Within DFT (r2SCAN), Ru₂ZrAl (space group P4/mmm, No. 123) is found to have a calculated density of 8.70 g/cc, a cohesive energy (E_coh) of 6.21 eV atom⁻¹ and a DOS(EF) of 0.509 per eV per atom. CuZn₃O₃ (space group Cmc2₁, No. 36) was studied in DFT (r2SCAN), where its calculated density equals 6.10 g/cc, its decomposition energy ΔEd (compound minus competing phases) equals 53 meV per atom, its cohesive energy (E_coh) equals 3.75 eV atom⁻¹ and its DOS(EF) equals 0.06 per eV per atom. Within r²SCAN+rVV10, amorphous Al60Si21B19 oxynitride with 12% N (remark: a learned potential made the glass) is found to have a mass density (ρ) of 2.796 g/cc, a Young's modulus of 122.781 GPa, an avg. CN of cations of 4.127, a mean nearest-neighbour bond distance of 1.725 Å and a formation energy per atom of -2.761 eV atom⁻¹. Tb₃GaO₆ (space group Cmc2₁, No. 36) was studied in DFT (r2SCAN), where its calculated density equals 7.95 g/cc and its decomposition energy ΔEd (compound minus competing phases) equals -6 meV per atom.